formula, symmetry, functional, result
HfN2Zr, P4/mmm, WC, volume of the conventional unit cell 46.46 Å³; number of formula units Z 1
LaPd2In, R-3m, DFT (LDA), unit cell volume (hexagonal axes) 251.6 Å³; number of atoms in the cell 12
B2F10Li3Na, C2/m, DFT (PBEsol), cell volume V 351.4 Å³; number of atoms in the cell 32; volume per atom 10.98 Å³
LiO12Pu3Tl2, R-3m, DFT (r2SCAN), unit cell volume (hexagonal axes) 893.2 Å³; number of formula units Z 3
AlRu2W, Fm-3m, optB88-vdW, volume of the conventional unit cell 231.2 Å³; number of formula units Z 4; volume per atom 14.45 Å³
CsDyS2, P6_3/mmc, MS-B86bl, volume of the conventional unit cell (Z = 2) 240.5 Å³; volume per atom 30.07 Å³
S2Se2TiW, P-3m1, rVV10, unit cell volume (Z = 2) 246.6 Å³
CuO2Tl, Cmcm, r2SCAN+rVV10, unit-cell volume (16 atoms) 258.1 Å³; volume per atom 16.13 Å³